Formula & Functional & net spin moment [Bohr magnetons per atom] \\
\hline
MgSiO3 ilmenite & r2SCAN & 0.00 \\